Ba2SrO3 (barium strontium oxide) (space group Immm, no. 71) by DFT (PBEsol) -> static permittivity 58
β-V2Cu2O7 by r²SCAN+U, with HSE06's ε∞ -> static permittivity 9
Hf2ZrTiO8 (space group P-42m), +0.5% biaxial strain in the (001) plane by DFT (PBEsol) -> static permittivity 31
CuSrSbOSe2 (space group P21/m, no. 11) by DFT (r2SCAN) -> static permittivity 44
CaMnC2O6 (space group R-3, no. 148) by r²SCAN+U and HSE06 -> static permittivity 9
ZnCN2 (space group I-42d, no. 122), under uniaxial strain of -1.5% in the [110] direction, other dimensions fixed by DFT (PBEsol) -> static permittivity 7
Ca2SrBaP2O (space group I4mm, no. 107) by DFT (PBEsol) (remark: doubtful) -> static permittivity 24
LuGaAl2O6 (lutetium gallium aluminum oxide) (space group R3m, no. 160) by DFT (PBEsol) -> static permittivity 16